{"formula": "CaIr4Zn8", "sg": "I4/mmm", "xc": "r2SCAN meta-GGA", "volume of the conventional unit cell (Z = 2) [Å³]": 407.2, "volume per atom [Å³]": 15.66}
{"formula": "Al2AsSb", "sg": "#8", "xc": "SCAN", "unit cell volume [Å³]": 208.0, "number of formula units Z": 2}
{"formula": "intermetallic Hf3In2Al", "sg": "#123", "xc": "HSEsol", "unit cell volume (Z = 1) [Å³]": 120.1}
{"formula": "Al6AuCuLa6Si4", "sg": "#189", "xc": "r2SCAN meta-GGA", "unit cell volume (Z = 1) [Å³]": 403.0}